{"compound": "ErTl3", "space_group": "Pm-3m", "method": "r2SCAN meta-GGA", "reflectance at a wavelength of 450 nm [%]": 65, "reflectance at a wavelength of 550 nm [%]": 73, "reflectance at a wavelength of 633 nm [%]": 78, "reflectance at a wavelength of 650 nm [%]": 78}
{"compound": "tetragonal CoGa5 intermetallic", "space_group": "I4/mcm", "method": "r2SCAN meta-GGA", "reflectance at a wavelength of 450 nm [%]": 62, "reflectance at a wavelength of 550 nm [%]": 65, "reflectance at a wavelength of 633 nm [%]": 66, "reflectance at a wavelength of 650 nm [%]": 65}
{"compound": "orthorhombic Ca2YAg3 intermetallic", "space_group": "Cmmm", "method": "r2SCAN meta-GGA", "reflectance at a wavelength of 450 nm [%]": 40, "reflectance at a wavelength of 550 nm [%]": 57, "reflectance at a wavelength of 633 nm [%]": 47, "reflectance at a wavelength of 650 nm [%]": 48}
{"compound": "hexagonal Ti2CBi", "space_group": "P6_3/mmc", "method": "r2SCAN meta-GGA", "reflectance at a wavelength of 450 nm [%]": 44, "reflectance at a wavelength of 550 nm [%]": 50, "reflectance at a wavelength of 633 nm [%]": 56, "reflectance at a wavelength of 650 nm [%]": 56}
{"compound": "orthorhombic CaPd2Al5 intermetallic", "space_group": "Immm", "method": "r2SCAN meta-GGA", "reflectance at a wavelength of 450 nm [%]": 59, "reflectance at a wavelength of 550 nm [%]": 54, "reflectance at a wavelength of 633 nm [%]": 58, "reflectance at a wavelength of 650 nm [%]": 59}
{"compound": "monoclinic Mg2Pd4Pt3 intermetallic", "space_group": "C2/m", "method": "r2SCAN meta-GGA", "reflectance at a wavelength of 450 nm [%]": 59, "reflectance at a wavelength of 550 nm [%]": 62, "reflectance at a wavelength of 633 nm [%]": 64, "reflectance at a wavelength of 650 nm [%]": 64}
{"compound": "tetragonal scandium rhodium boride (ScRh2B2)", "space_group": "I4/mmm", "method": "r2SCAN meta-GGA", "reflectance at a wavelength of 450 nm [%]": 50, "reflectance at a wavelength of 550 nm [%]": 57, "reflectance at a wavelength of 633 nm [%]": 56, "reflectance at a wavelength of 650 nm [%]": 56}
{"compound": "orthorhombic K2Hg2Bi intermetallic", "space_group": "Immm", "method": "r2SCAN+rVV10", "reflectance at a wavelength of 450 nm [%]": 48, "reflectance at a wavelength of 550 nm [%]": 55, "reflectance at a wavelength of 633 nm [%]": 50, "reflectance at a wavelength of 650 nm [%]": 48}